Computed values

crystal; space group; theory; result
CaPd3Be2; No. 191; DFT-r2SCAN; conventional cell volume (6 atoms) 90.00 Å³
YMnNiC2; No. 119; DFT-r2SCAN; "volume of the conventional unit cell 113.4 Å³; number of atoms in the cell 10"
Sr5Si2BrF; I4/mcm; DFT-r2SCAN; "conventional cell volume 1149 Å³; number of formula units Z 4"
LiMnOF; No. 156; r²SCAN+U; "conventional cell volume 48.96 Å³; number of atoms in the cell 4; volume per atom 12.24 Å³"